Computed values

With r2SCAN+rVV10, we obtain for tetragonal Tl4SnSe3 (I4/mcm, #140) a unit cell volume (Z = 4) of 889.0 Å³.
With rev-vdW-DF2, we obtain for trigonal Al2BN2Sb (P3m1, #156) a unit cell volume of 160.8 Å³ and a number of formula units Z of 2.
With PET-OMAD-S (machine-learned potential), we obtain for tetragonal Ca2MgNAs (P4/mmm, #123) a unit cell volume of 94.17 Å³, a number of atoms in the cell of 5 and a volume per atom of 18.83 Å³.
With BEEF-vdW, we obtain for Cr3Si-type Ta3Pt a unit cell volume (8 atoms) of 140.6 Å³.
With RPBE+D3, we obtain for trigonal selenium (P3221, #154) (remark: doubtful: it relaxed to a cell whose proportions differ from the given one's by over 8%) a unit cell volume of 83.96 Å³ and a number of atoms in the cell of 3.
Calculations on monoclinic indium germanate with r²SCAN yield a unit cell volume of 285.6 Å³ and a number of atoms in the cell of 22.
With vdW-DF3-opt1, we obtain for trigonal Ti2S2SeTe (P3m1, #156) a unit cell volume of 125.6 Å³, a number of formula units Z of 1 and a volume per atom of 20.93 Å³.
Calculations on Lu4Sc4OsIr7 (P-43m) with PBEsol yield a unit cell volume (Z = 1) of 274.4 Å³.
Calculations on orthorhombic Cs2NaInBi2 (Ibam, #72) with r²SCAN yield a unit cell volume of 1006 Å³ and a number of formula units Z of 4.
Calculations on tetragonal FePbGe (P4/mbm, #127) with PBEsol yield a unit cell volume of 209.2 Å³ and a number of atoms in the cell of 12.
With rVV10, we obtain for triclinic VMoS4 (P-1, #2) a unit cell volume (6 atoms) of 107.9 Å³ and a volume per atom of 17.98 Å³.
Calculations on tetragonal EuCo2As2 (I4/mmm, #139) with r²SCAN yield a unit cell volume (Z = 2) of 168.2 Å³.